Calculated properties

| Crystal | Space group | Theory | Result |
|---|---|---|---|
| PtScF₆ | P-1, #2 | r2SCAN | mean Bader charge (Pt) 1.74 e; mean Bader charge (Sc) 2.26 e; mean Bader charge (F) -0.67 e |
| TlBi₂ | P6/mmm, #191 | r2SCAN+rVV10 | mean Bader charge (Tl) 0.13 e; mean Bader charge (Bi) -0.07 e |
| CaSn₅Te₆ | C2/m, #12 | r2SCAN+rVV10 | mean Bader charge (Ca) 1.44 e; mean Bader charge (Sn) 0.71 e; mean Bader charge (Te) -0.84 e |
| Nb6FeAs2 | P-62m | r2SCAN | mean Bader charge (Nb) 0.71 e; mean Bader charge (Fe) -1.29 e; mean Bader charge (As) -1.48 e |
| tungsten aluminum boride MAB phase | - | r2SCAN | mean Bader charge (W) -0.52 e; mean Bader charge (Al) 1.49 e; mean Bader charge (B) -0.98 e |
| Sc₄PdPt₂Au | R-3m, #166 | r2SCAN | mean Bader charge (Sc) 1.66 e; mean Bader charge (Pd) -1.29 e; mean Bader charge (Pt) -1.92 e; mean Bader charge (Au) -1.51 e |
| Nb₂CrMn₃ | R-3m, #166 | r2SCAN | mean Bader charge (Nb) 0.74 e; mean Bader charge (Cr) -0.15 e; mean Bader charge (Mn) -0.44 e |
| C₈H₁₆Cl₂CuHg₂N₈ | P-1, #2 | r2SCAN+rVV10 | mean Bader charge (Cu) 1.06 e; mean Bader charge (Hg) 0.84 e; mean Bader charge (C) 0.60 e; mean Bader charge (N) -1.24 e; mean Bader charge (H) 0.24 e; mean Bader charge (Cl) -0.68 e |
| Ca4Mn3RuSi4 | P-4m2 | r2SCAN | mean Bader charge (Ca) 1.34 e; mean Bader charge (Mn) 0.37 e; mean Bader charge (Ru) -1.04 e; mean Bader charge (Si) -1.36 e |
| BaYTl₂ | P4/mmm, #123 | r2SCAN | mean Bader charge (Ba) 1.14 e; mean Bader charge (Y) 1.54 e; mean Bader charge (Tl) -1.34 e |
| La₂CuAu₃Ga₄ | P-4m2, #115 | r2SCAN | mean Bader charge (La) 1.63 e; mean Bader charge (Cu) -0.31 e; mean Bader charge (Au) -1.26 e; mean Bader charge (Ga) 0.21 e |
| Mg₂GaPN₄ | Pmn2₁, #31 | r2SCAN | mean Bader charge (Mg) 1.70 e; mean Bader charge (Ga) 1.65 e; mean Bader charge (P) 3.53 e; mean Bader charge (N) -2.14 e |
| CaMgAuAl | C2/m, #12 | r2SCAN | mean Bader charge (Ca) 1.36 e; mean Bader charge (Mg) 1.05 e; mean Bader charge (Au) -3.16 e; mean Bader charge (Al) 0.76 e |
| LaRhSe₃ | Pnma, #62 | r2SCAN | mean Bader charge (La) 1.83 e; mean Bader charge (Rh) 0.33 e; mean Bader charge (Se) -0.72 e |
| Ni₅SnB | P4/mmm, #123 | r2SCAN | mean Bader charge (Ni) -0.06 e; mean Bader charge (Sn) 0.59 e; mean Bader charge (B) -0.29 e |
| Sc2Zr3Zn2 | R3m | r2SCAN | mean Bader charge (Sc) 1.39 e; mean Bader charge (Zr) 0.02 e; mean Bader charge (Zn) -1.41 e |